DFT results

Sc-Ag-Al compound ScAgAl in #194; DFT (r2SCAN); volume of the conventional unit cell: 112.2 Å³; number of formula units Z: 2; volume per atom: 18.70 Å³
Ni-Ag-Cu compound NiAgCu6 in #25; MACE-MPA-0 (machine-learned potential); volume of the conventional unit cell: 101.6 Å³; number of atoms in the cell: 8; volume per atom: 12.70 Å³
nickel boride (Ni5B3) in #5; DFT (r2SCAN); volume of the conventional unit cell: 539.5 Å³; number of atoms in the cell: 64
magnesium zinc arsenide (MgZnAs2) in #29; r2SCAN+rVV10; volume of the conventional unit cell: 330.6 Å³; number of atoms in the cell: 16
Ni8CrGe7Te8O48 in P312; r2SCAN+U; volume of the conventional unit cell: 762.5 Å³; number of atoms in the cell: 72
Pd3Ni3Ag2AuIn6 in #146; DFT (r2SCAN); volume of the conventional unit cell (hexagonal axes): 811.6 Å³; number of atoms in the cell: 45
C in Fd-3m; PBE+D4; volume of the conventional unit cell (8 atoms): 45.22 Å³
LaPtPO in #129; DFT (r2SCAN); volume of the conventional unit cell (Z = 2): 144.6 Å³
Zr2Si2TeS in #99; PET-OMat-S (machine-learned potential); volume of the conventional unit cell (6 atoms): 119.7 Å³
CuBS2 in #111; DFT (r2SCAN); volume of the conventional unit cell (Z = 2): 146.6 Å³
Zr5ZnIn3 in P63/mcm; DFT (r2SCAN); volume of the conventional unit cell (18 atoms): 389.2 Å³
Pt-Ag-Au-In compound Pt2Ag2Au5In3 in #123; DFT (r2SCAN); volume of the conventional unit cell (Z = 1): 213.5 Å³; volume per atom: 17.79 Å³
Y-Ga compound Y2Ga3 in #71; DFT-PBE; volume of the conventional unit cell: 219.8 Å³; number of atoms in the cell: 10
barium copper antimonide (BaCuSb) in #194; DFT-PBE; volume of the conventional unit cell (6 atoms): 177.5 Å³
Ba-Pt-In compound BaPtIn in #12; DFT (r2SCAN); volume of the conventional unit cell: 351.0 Å³; number of atoms in the cell: 12
strontium gallium nitride (Sr3GaN3) in #176; r2SCAN+rVV10; volume of the conventional unit cell: 265.0 Å³; number of formula units Z: 2
Ti-Mo-Ga compound TiMo2Ga9 in #69; PET-OMat-S (machine-learned potential); volume of the conventional unit cell: 745.1 Å³; number of atoms in the cell: 48
LiGeSb in #216; DFT (LDA); volume of the conventional unit cell: 235.4 Å³; number of atoms in the cell: 12
C14H18Au2Cl4N2 in C2/m; HSE06+D3; volume of the conventional unit cell: 916.2 Å³; number of atoms in the cell: 80
aluminum vanadium oxide (Al2VO4) in #91; r2SCAN+U; volume of the conventional unit cell (28 atoms): 267.7 Å³
Ca-Pd-Sn compound CaPd3Sn2 in #12; DFT (r2SCAN); volume of the conventional unit cell (36 atoms): 738.4 Å³
promethium tin iodide (Pm2SnI2) in #166; vdW-DF3-opt2; volume of the conventional unit cell (hexagonal axes, Z = 3): 541.2 Å³; volume per atom: 36.08 Å³
yttrium gallium indium nitride (Y3GaInN5) in #44; DFT-PBEsol; volume of the conventional unit cell: 263.7 Å³; number of atoms in the cell: 20
In4Sb3As in P-43m; DFT-PBE; volume of the conventional unit cell (8 atoms): 278.1 Å³; volume per atom: 34.76 Å³